Simulation summary

crystal	symmetry	functional	result	experiment
spinel cobalt orthotitanate	#227	hybrid DFT (HSE06)	enthalpy of formation -2.23 eV atom⁻¹	formation enthalpy = -1447 kJ/mol (298 K)
TbCoNiSi$_6$	#63	DFT (r2SCAN)	energy above the lowest-energy combination of other phases 80 meV/atom	-